First-principles data

argentic oxide (P4₂/mmc) was studied in DFT (PBEsol), where its unit cell volume (4 atoms) equals 57.15 Å³.
AgBe₂AlS₄ (R3m) was studied in r2SCAN meta-GGA, where its unit cell volume (hexagonal axes, Z = 3) equals 392.9 Å³.
Ce₃Ga₃Ge₂O₁₀S₃ (P-62c) was studied in AM05, where its unit cell volume equals 648.5 Å³ and its number of atoms in the cell equals 42.
Zr2SnP (R3m) was studied in r2SCAN meta-GGA, where its unit cell volume (hexagonal axes) equals 254.6 Å³, its number of formula units Z equals 3 and its volume per atom equals 21.22 Å³.
Within r2SCAN+rVV10, Zr₅ZnSb₂ (I4/mcm) is found to have a unit cell volume of 677.4 Å³, a number of atoms in the cell of 32 and a volume per atom of 21.17 Å³.
Within PET-OMat-S (machine-learned potential), Sn₂CGe (P-4m2) is found to have a unit cell volume (Z = 1) of 90.61 Å³.
Within DFT (PBE), B3 zirconium(IV) carbide is found to have a unit cell volume of 131.9 Å³, a number of atoms in the cell of 8 and a volume per atom of 16.49 Å³.
Zn₂SnGeW₂O₁₂ (P-3) was studied in DFT (PBEsol), where its unit cell volume equals 192.0 Å³ and its number of formula units Z equals 1.
Within PET-OMAD-S (machine-learned potential), palladium is found to have a unit cell volume of 58.14 Å³ and a number of atoms in the cell of 4.
CsLaSiSe₄ (P2₁) was studied in r2SCAN+rVV10, where its unit cell volume (Z = 2) equals 437.1 Å³.
Within HSE06 hybrid DFT, palladium monosulfide (P6₃/mmc) is found to have a unit cell volume (4 atoms) of 63.84 Å³.
Within PET-OMat-S (machine-learned potential), CaY₂SnS₆ (P-6m2) is found to have a unit cell volume (10 atoms) of 260.5 Å³ and a volume per atom of 26.05 Å³.
Within DFT (PBEsol), AgTaW2Mo4 (P4/mmm) is found to have a unit cell volume (Z = 1) of 126.8 Å³.
CaIrO3 (Cmcm) was studied in r2SCAN meta-GGA, where its unit cell volume equals 226.0 Å³, its number of atoms in the cell equals 20 and its volume per atom equals 11.30 Å³.
Rb₂CdTiO₄ (I-4) was studied in DFT-LDA, where its unit cell volume (16 atoms) equals 280.1 Å³.
Within PET-OMAD-S (machine-learned potential), Si₂GeC (Ama2) is found to have a unit cell volume of 245.1 Å³, a number of atoms in the cell of 16 and a volume per atom of 15.32 Å³.
Within vdW-DF, GeSiO4 (Cmmm) is found to have a unit cell volume of 110.7 Å³, a number of formula units Z of 2 and a volume per atom of 9.223 Å³.
Within DFT (PBEsol), SrHg₂Sn₂ (I4/mmm) is found to have a unit cell volume of 277.5 Å³ and a number of formula units Z of 2.
Within r2SCAN meta-GGA, Li₂AuGe (F-43m) is found to have a unit cell volume (16 atoms) of 234.9 Å³.
TiV₂Si (P4₂/mmc) was studied in DFT (PBE), where its unit cell volume equals 110.2 Å³, its number of atoms in the cell equals 8 and its volume per atom equals 13.78 Å³.
Within PET-OMat-S (machine-learned potential), CoSn₈ (P-62m) is found to have a unit cell volume (Z = 1) of 233.1 Å³ and a volume per atom of 25.89 Å³.
SnGeB₄O₆F₄ (Cm) was studied in rev-vdW-DF2, where its unit cell volume (32 atoms) equals 325.5 Å³ and its volume per atom equals 10.17 Å³.
Within HSE06 hybrid DFT, Sr₂GeS₄ (P2₁/m) is found to have a unit cell volume of 356.3 Å³ and a number of atoms in the cell of 14.
AlCu (P6₃/mmc) was studied in EAM (force field) (remark: doubtful: it relaxed to a cell whose proportions differ from the given one's by over 8%), where its unit cell volume (Z = 2) equals 57.61 Å³.